DFT results

With r2SCAN+DMFT at 600 K with U = 6 eV, J = 0.45 eV and a fixed double counting, paramagnetic, with an assumed rate for phonons, we obtain for the La-Mn-Sn compound La3Mn4Sn4 in Immm (u: 6.0, j: 0.45, double counting: fixed, bands: r2scan, kelvin: 600) a ρ (paramagnetic, DMFT, T = 600 K) of 284 uOhm cm and a DMFT thermopower in the paramagnetic state at 600 K of -13.3 μV K⁻¹.